Calculated properties

* RuO2(100) on CuInTe2(110): r²SCAN+rVV10 (remark: this method failed a lab check: work of separation) work of separation 0.92 J m-2
* Fm-3m NdSe(100) on Pnma PtSi(100): r²SCAN+rVV10 work of separation 2.14 J m-2, shortest film–substrate distance 2.77 Å, contact potential difference V_CPD -2.72 eV
* NaBr(110) on TiNiSn(110), fit 2: r²SCAN+rVV10 work of separation 1.11 J m-2, shortest film–substrate distance 2.54 Å, interfacial dipole -1.88 eV
* HfC(100) on Ta4AlC3(0001): r²SCAN+rVV10 work of separation 3.47 J m-2, shortest film–substrate distance 2.33 Å, contact potential difference V_CPD -0.770 eV
* Cmcm Zr3AlN(010) on P63/mmc CaIn2P2(0001): r²SCAN+rVV10 (remark: this method failed a lab check: work of separation) work of separation 2.82 J m-2
* Bi(0001)–Y2Si2O7(111) interface: r²SCAN+rVV10 (remark: this method failed a lab check: a work of adhesion's change between two substrates) work of separation 0.370 J m-2, work of adhesion (lesser of the work of separation and twice the metal surface energy) 0.368 J m-2
* Pmc21 AlGaN2(100) [wurtzite (11-20)] on Pca21 HfO2(210): r²SCAN+rVV10 work of separation 2.07 J m-2, shortest film–substrate distance 1.81 Å, interfacial dipole 0.268 eV
* Al2Ge2O7(11-1) on PbS(110): r²SCAN+rVV10 work of separation 0.46 J m-2, shortest film–substrate distance 2.28 Å, interfacial dipole 1.17 eV